Within r²SCAN+rVV10, Sr3Ag2Hg2P4 (P-3m1) is found to have a mean atomic volume of 23.3 Å³/atom.